DFT results

r2SCAN gives ZnRu₃V₂ in No. 123 a unit cell volume (6 atoms) of 80.16 Å³ and a volume per atom of 13.36 Å³.